According to HSE, Al1 Ge2 In1 Sr1 in P3m1, No. 156 has a calculated band gap with spin-orbit coupling of 0.00 eV.
At the r²SCAN shifted to the HSE06 gap level, Ba1 O5 Pu1 Rb2 in Immm, No. 71 shows a refractive index at 589 nm (along a) of 1.90, a refractive index at 589 nm (along b) of 1.96 and a refractive index at 589 nm (along c) of 1.93.
At the HSE level, H₂S·2HF in P1, No. 1 shows a calculated band gap of 6.28 eV.
At the r²SCAN level, a dilute Ni impurity in C15 TiCo₂ in Fd3̄m, No. 227 (remark: it replaces Ti) shows a heat of solution at saturation of 0.01 eV, a change of volume of -4.1 Å³ per solute atom and a solute moment of 0.3 μB.
According to r²SCAN+U, K3PuV2O8 in C2/m has a volume of 16.8 Å³/atom.
According to r²SCAN, As4 Ge3 in P4̄3m, No. 215 has a largest shear thickness coupling k2 of 1.9 %, a largest clamped film e31f of 0.37 C/m² and a largest harvesting figure of 0.85 GPa.
According to r²SCAN, Ga1 In4 Mg4 in I4/mmm, No. 139 has an interband ε2 (0.5 eV) of 166, an interband ε2 (0.75 eV) of 85, an interband ε2 (1 eV) of 68, an interband ε2 (1.25 eV) of 55, an interband ε2 (1.5 eV) of 41 and an interband ε2 (2 eV) of 24.
At the r²SCAN level, Be1 Mg1 S2 in I4̄2d, No. 122 shows a calculated band gap of 3.66 eV.
At the r²SCAN+U level, InCrO3 in R-3 shows a volume of 11.2 Å³/atom.
According to r²SCAN+rVV10 and r²SCAN, NbOBr2 in C2 (remark: signs depend on the cell's orientation) has a piezoelectric strain coefficient (d34) of -4.8 pC/N and a piezoelectric strain coefficient (d36) of 1.3 pC/N.
At the HSE06+SOC level, the junction between In₀.₆₂₅Ga₀.₃₇₅As₀.₄₃₇₅P₀.₅₆₂₅ and In₀.₆₈₇₅Al₀.₀₆₂₅Ga₀.₂₅P, (001) orientation, at the in-plane lattice constant of InP shows an electron barrier from the first layer into the second of 0.254 eV, a hole barrier from the first layer into the second of 0.180 eV, a calculated first layer's gap of 1.007 eV and a calculated second layer's gap of 1.441 eV.
According to r²SCAN, Ca5 In2 P6 in Pbam, No. 55 has a highest phonon frequency of 401 cm-1, a mean phonon frequency of 193 cm-1, a Debye temperature of the mean phonon frequency of 370 K, a widest phonon gap of 52 cm-1, a zero point energy of 35.9 meV/atom and an isochoric specific heat at 298 K of 0.485 J/(g K).
At the r²SCAN level, the (114) ZrAl3-type Pd₃In surface in I4/mmm, No. 139 shows a work function of 4.78 eV.
At the Meep, on r²SCAN with the gap of HSE06 level, Hf1 Ni2 S4 in I4₁/a, No. 88 shows a wire-grid extinction ratio at 248 nm of 45.9 dB and a wire-grid transmittance at 248 nm of 38 %.
At the r²SCAN level, Ir1 Mo1 Ni2 in I4̄m2, No. 119 shows a reflectance (450 nm) of 66 %, a reflectance (550 nm) of 63 %, a reflectance (633 nm) of 61 % and a reflectance (650 nm) of 62 %.
According to r²SCAN+U, K2UF6 in P-62m (remark: without LO-TO splitting) has a highest zone-center phonon frequency of 455 cm-1.